First-principles data

According to r²SCAN+rVV10, C₉H₇I₂Mo in No. 2 has a shear modulus G of 6.4 GPa, a modulus of elasticity in tension of 16.2 GPa, a Poisson coefficient of 0.26, a density of 3.11 g/cm3, a bulk modulus B of 10.7 GPa and a universal anisotropic index of 1.7.

At the r²SCAN+rVV10 level, CdZnTe₂ in No. 122 shows a lowest antisite pair formation energy of 0.10 eV.

According to r2SCAN meta-GGA, RaPo in No. 225 has an ion-clamped dielectric constant (r²SCAN) of 5.79.

At the r²SCAN+U level, Bi₂CuMnO₆ in No. 5 shows a K/G of 2.76, a compressional wave velocity of 4.43 km/s, a S-wave velocity VS of 2.19 km/s, a Debye velocity of 2.46 km/s, a Debye temperature θD of 320 K and a minimum phonon thermal conductivity of 0.94 W m-1 K-1.

At the r2SCAN meta-GGA level, YCu₂As₂O₄Te₂ in No. 12 shows a C11 of 87.7 GPa, a C12 of 34.0 GPa, a C13 of 21.0 GPa, a C22 of 105 GPa, a C23 of 36.0 GPa and a C33 of 81.1 GPa.

At the r2SCAN meta-GGA level, PrTmS3 in P21/m shows a shear modulus G of 41.0 GPa, a modulus of elasticity in tension of 106 GPa, a Poisson coefficient of 0.29, a density of 5.86 g/cm3, a bulk modulus B of 82.3 GPa and a universal anisotropic index of 0.16.

According to r2SCAN meta-GGA, Ca₅Si₂As in No. 140 has a shear modulus G of 34.3 GPa, a modulus of elasticity in tension of 82.1 GPa, a Poisson coefficient of 0.20, a density of 2.62 g/cm3, a bulk modulus B of 44.3 GPa and a universal anisotropic index of 0.22.

According to HSE06+BSE, ZrMo₂O₈ (zirconium molybdate) in No. 164 has a binding energy Eb of the lowest-energy direct exciton of 1.264 eV, a lowest bright exciton energy of 3.684 eV and a BSE refractive index at 589 nm of 2.098.

At the r2SCAN meta-GGA level, Ti2MnPtC in P4/mmm shows an ε2^inter(3 eV) of 19 and an ε2^inter(5 eV) of 12.

At the r2SCAN meta-GGA level, CaPt₂GaSi in No. 129 shows an incompressibility of 126 GPa.

At the r2SCAN meta-GGA level, Ir₂ZrGe in No. 63 shows a calculated Eg (with SOC) of 0.00 eV.

At the r2SCAN meta-GGA level, HgCrO₄ (mercuric chromate) in No. 14 shows a principal component of the electric field gradient at the chromium site of 2.23 ×10²¹ V/m², an asymmetry parameter of the electric field gradient at Cr of 0.49, a magnitude of the Cr quadrupole coupling constant of 8.09 MHz and a frequency of the uppermost Cr NQR line of 4.21 MHz.